Computed values

Within DFT-r2SCAN, ScPt₆Cu₅ (P2/m, monoclinic) is found to have an interband ε2 (3 eV) of 15 and an interband ε2 (5 eV) of 7.0.

Within DFT-r2SCAN, Bi₃O₄Cl (P4/mmm, tetragonal) is found to have a formation energy of -1.35 eV per atom.

MgMnVO₄ (C222₁, orthorhombic) was studied in r2SCAN+U, where its quadrupole coupling size (V) equals 6.33 MHz and its highest NQR line (V) equals 1.34 MHz.

BaRuGaP (P4/nmm) was studied in DFT-r2SCAN, where its mean Bader basin volume (Ba) equals 28.7 Å³, its mean Bader basin volume (Ru) equals 16.6 Å³, its mean Bader basin volume (Ga) equals 30.1 Å³ and its mean Bader basin volume (P) equals 21.0 Å³.

Within MACE-MPA-0 (machine-learned potential), RuCoPbO₆ (P312, trigonal) (P = 4 GPa) (remark: without LO-TO splitting) is found to have a highest zone-center phonon frequency of 583 cm⁻¹.

Within DFT-r2SCAN, NdCu₂Al₅ (Immm, orthorhombic) is found to have a formation energy of -0.40 eV per atom.

CrFeP (Pnma, orthorhombic) was studied in DFT-r2SCAN, where its mean linear thermal expansion (100 K) equals 3.5 ppm/K, its mean linear thermal expansion (200 K) equals 7.5 ppm/K, its mean linear thermal expansion (300 K) equals 9.0 ppm/K, its mean linear thermal expansion (400 K) equals 9.7 ppm/K, its mean linear thermal expansion (500 K) equals 10.0 ppm/K and its mean linear thermal expansion (700 K) equals 10.4 ppm/K.

The (010) facet of MgZnS₂ (Pnma, orthorhombic) (7.3 Å thin film) was studied in DFT-r2SCAN (remark: doubtful: the cells may differ in a second way, such as a distortion that only some of them made, so their differences needn't come from the stated change), where its surface energy equals 0.46 J/m².

Within OFR2, Pd₆Si (P4/mmm, tetragonal) (P = 2 GPa) is found to have a volume of 14.7 Å³ per atom.

PbBi4Te7 (P-3m1) was studied in r2SCAN and r2SCAN+rVV10, where its electronic permittivity equals 24.2, its ionic permittivity equals 58.2, its refractive index equals 4.92, its birefringence equals 0.812, its reflectance below the gap equals 0.439 and its electronic polarisability equals 88.4 Å³ per formula unit.

CuAl(001) [C2/m] covered by CoGa₃(001) [P4₂/mnm] was studied in r2SCAN+rVV10, where its work of separation equals 2.67 J/m², its shortest distance across equals 2.29 Å and its contact potential equals 0.27 eV.

Within r2SCAN+rVV10, Na₂IrF₆ (P3̄1m, trigonal) (P = 2.5 GPa) is found to have a calculated band gap of 0.42 eV.

La₂AgSn₃ (Fmmm, orthorhombic) was studied in DFT-r2SCAN, where its plasma frequency equals 2.40 eV, its rms Fermi velocity equals 4.28 ×10⁵ m/s, its resistivity times mean free path equals 39.6 ×10⁻¹⁶ Ω m², its lowest plasma frequency equals 2.17 eV, its highest plasma frequency equals 2.70 eV and its resistivity times mean free path along best axis equals 34.5 ×10⁻¹⁶ Ω m².

Within DFT-r2SCAN, the (010) surface of K2PbO2 (P-1) (ending in Pb over K, from the bulk band edges) is found to have a surface electron affinity of 1.42 eV.

ScZrTaO₆ (P4₂nm, tetragonal) was studied in DFT-HSE06, where its calculated least direct gap equals 5.08 eV, its calculated band gap with spin-orbit coupling equals 4.90 eV and its calculated least direct gap with spin-orbit coupling equals 5.00 eV.

Within r2SCAN+rVV10 with HSE06 band edges, Ag(Ta) in Ag₃TaS₄ (P4̄3m, cubic) (remark: further charges may be stable) is found to have a transition level above valence band (+1/0) of 0.20 eV, a transition level below conduction band (+1/0) of 2.58 eV, a transition level above valence band (0/-1) of 0.82 eV, a transition level below conduction band (0/-1) of 1.95 eV, a transition level above valence band (-1/-2) of 1.95 eV and a transition level below conduction band (-1/-2) of 0.82 eV.